First-principles data

r²SCAN+rVV10 with HSE06 band edges gives F on Se's site in Ca2SiSe4 (space group Pnma) (site 4c at 0.41 0.25 0.25) (remark: further charges may be stable) a spectral width of the emission at T = 300 K (h⁺ capture, initial q = -1) of 0.52 eV.
DFT (r2SCAN) predicts that D022 VAl3 (space group I4/mmm) has a solar-weighted absorptance of an optically thick sample of 47 %, a T_lum (film thickness 10 nm) of 13 %, a spectral width of the indefinite-permittivity range of 0.00 eV and an average interband ε₂ between 800 and 2500 nm of 17.
DFT (r2SCAN) predicts that Mg2SnGeN4 (space group Pmn21) has a C44 of 77.5 GPa, a C55 of 68.3 GPa and a C66 of 63.8 GPa.
HSE06 with spin–orbit coupling gives holes in the valence band of CuInTeS (space group R3m) a Seebeck coefficient at 900 K and a carrier concentration of 1e+18 cm⁻³ of -31 μV/K, a Seebeck coefficient at 900 K and a carrier concentration of 1e+19 cm⁻³ of -30 μV/K, a Seebeck coefficient at 900 K and a carrier concentration of 1e+20 cm⁻³ of -25 μV/K and a Seebeck coefficient at 900 K and a carrier concentration of 1e+21 cm⁻³ of 43 μV/K.
r²SCAN+rVV10 predicts that Mn4In4Se5S5 (space group Cm) has a theoretical E_g^dir of 0.56 eV.
DFT (r2SCAN) predicts that La3CS2 (space group C2/c) has a La 5d PDOS per atom integrated over occupied states of 1.9, a La 4f PDOS per atom integrated over occupied states of 0.2, a DOS-weighted average of E − E_F over occupied La 4f states of -2.42 eV, a C 2p PDOS per atom integrated over occupied states of 3.2, a DOS-weighted average of E − E_F over occupied C 2p states of -1.52 eV and a S 3p PDOS per atom integrated over occupied states of 4.6.
DFT (r2SCAN) predicts that RaSrF4 (space group I41/amd) has an average Bader charge of Ra of 1.74 e, an average Bader charge of Sr of 1.73 e and an average Bader charge of F of -0.87 e.
DFT (r2SCAN) predicts that LiWMoAl2B2 (space group Cmcm) has a B_0 of 154 GPa.
DFT (r2SCAN) gives ThHfFe2H6 (space group R-3m) a V/N of 9.1 Å³/atom.
DFT (r2SCAN) predicts that HfTa5Mn6 (space group Cmmm) has an imaginary part of the dielectric constant due to interband transitions at 0.5 eV of 5.0, an imaginary part of the dielectric constant due to interband transitions at 0.75 eV of 8.8, an imaginary part of the dielectric constant due to interband transitions at 1 eV of 10, an imaginary part of the dielectric constant due to interband transitions at 1.25 eV of 12, an imaginary part of the dielectric constant due to interband transitions at 1.5 eV of 21 and an imaginary part of the dielectric constant due to interband transitions at 2 eV of 34.
MACE-MPA-0 (machine-learned potential) predicts that CSi7 (space group P-4m2) (+1.5% strain applied along the [110] axis) has a strain energy E_s of 0.820 meV per atom and a tension-positive uniaxial stress of 1.010 GPa.
DFT (PBEsol) gives PtCoNi2Si2 (space group P4mm) a lowest optical phonon frequency at Γ (imaginary shown as negative) of 107.0 cm^-1.
hybrid DFT (HSE06) predicts that Mg2GeSn (space group I4/mmm) has a theoretical E_g of 0.00 eV.
DFT (r2SCAN) gives ZrFe (space group Pm-3m) a largest sphere-integrated spin magnetisation of 1.48 μB.
r²SCAN with HSE06 band edges predicts that an aluminum atom occupying a hafnium lattice site in KHfS2F (space group P21/m) (remark: further charges may be stable) has a zero-phonon line for electron capture in charge state 0 of 1.78 eV, an E_rel (e⁻ capture at q = 0) of 0.90 eV, an average phonon energy ⟨ħω⟩ for electron trapping at a defect of charge 0 of 29 meV, a Huang–Rhys factor S (lower bound, electron capture, q = 0) of 31.5, a classical nonradiative multiphonon (NMP) barrier for electron capture in charge state 0 of 0.21 eV and an emission maximum assuming radiative electron capture by a center of charge 0 of 0.88 eV.
DFT (r2SCAN) gives Sr3Hf2O7 (space group Ccce) a depth of the electron polaron state below the conduction band minimum of 1.80 eV, a self-trapping energy E_ST for electrons of 0.49 eV and an electron self-trapping energy at a metal or metalloid site of 0.49 eV.
DFT (r2SCAN) predicts that Cr3Si-type Mo3Os has a B_0 of 306 GPa.
DFT (r2SCAN) predicts that bct In (+1% strain applied along the [001] axis) has a reflectance at 589 nm of 88.76 %, a n at 589 nm of 1.161, an imaginary part of the refractive index at 589 nm of 6.053, a n at 193 nm of 0.121 and an imaginary part of the refractive index at 193 nm of 1.830. In experiments on unstrained In (I4/mmm), the refractive index is 1.39 (at 700 nm).
DFT (r2SCAN) gives B3AlAsSb3 (space group P3m1) a lowest optical phonon frequency at Γ (imaginary shown as negative) of 48.14 cm^-1.
DFT (r2SCAN) gives Sc2ZnSnO6 (space group R3) (+2% uniaxial strain along [0001]) a static k value of 17.6.
DFT (r2SCAN) gives Na3Mn2PuS6 (space group C2/m) a closest Mn–S contact distance of 2.48 angstrom, a closest Pu–S contact distance of 2.66 angstrom and a closest Na–S contact distance of 2.76 angstrom.
DFT (r2SCAN) predicts that Zr4NiBi2 (space group I4/mcm) has an electric field gradient V_zz at Zr of 5.15 ×10²¹ V/m², a (V_xx − V_yy)/V_zz at the Zr site of 0.07, an absolute value of eQV_zz/h at the zirconium nucleus of 21.9 MHz, a highest-frequency Zr NQR line of 6.57 MHz, an electric field gradient V_zz at Ni of 4.77 ×10²¹ V/m² and a (V_xx − V_yy)/V_zz at the Ni site of 0.00.
r²SCAN+rVV10 gives Ba2Te3O8 (space group C2/c) an energy above the ground-state hull of 96 meV per atom, an atomisation energy per atom of 4.52 eV atom⁻¹, a mass per unit volume of 4.14 g cm⁻³ and a formation energy with SOC of -1.831 eV atom⁻¹.
hybrid DFT (HSE06) predicts that Pb3SSe2 (space group C2/c) has a theoretical lowest direct band-gap energy E_dir of 0.819 eV.
r²SCAN+rVV10 predicts that Mg2In2Se5 (space group P-3m1) has a V/N of 25.6 Å³/atom.
r²SCAN+U gives PaUO4 (space group I41/amd) a formation enthalpy of -3.84 eV atom⁻¹.
DFT (r2SCAN) predicts that NaAmO2 (space group I41/amd) has an unscreened free-electron (Drude) plasma energy of 1.96 eV, a smallest principal value of unscreened ħω_p of 1.09 eV, a lowest plasmon frequency of 1.53 eV, an extent of the optically clear region above the plasmon energy of 1.76 eV, a solar-weighted absorptance of an optically thick sample of 77 % and a T_lum (film thickness 10 nm) of 96 %.
DFT (r2SCAN) gives La8Ge5As (space group I-4) a C11 of 99.2 GPa, a C12 of 32.3 GPa, a C13 of 31.4 GPa, a C33 of 97.4 GPa, a C44 of 25.4 GPa and a C66 of 25.6 GPa.
DFT (r2SCAN) predicts that PtSi/a-HfO2 (remark: a learned potential made the glass) has a work function of the separated electrode of 4.85 eV and a work of separation W_sep without relaxation of 2.17 J/m2.
r²SCAN+rVV10 gives C4H10N8NiS2 (space group C2/c) a H 1s PDOS per atom integrated over occupied states of 0.5, a mean energy of the filled hydrogen 1s states measured from the valence band edge of -8.67 eV, a S 3p PDOS per atom integrated over occupied states of 4.5 and a mean energy of the filled sulfur 3p states measured from the valence band edge of -2.08 eV.
HSE06 with spin–orbit coupling predicts that holes in the valence band of calcite-type InBO3 (space group R-3c) has a Seebeck coefficient at 600 K and a carrier concentration of 1e+18 cm⁻³ of 803 μV/K, a Seebeck coefficient at 600 K and a carrier concentration of 1e+19 cm⁻³ of 605 μV/K, a Seebeck coefficient at 600 K and a carrier concentration of 1e+20 cm⁻³ of 407 μV/K and a Seebeck coefficient at 600 K and a carrier concentration of 1e+21 cm⁻³ of 212 μV/K.
DFT (r2SCAN) gives NiZnAl4 (space group P4/mmm) a formation enthalpy of -0.27 eV atom⁻¹.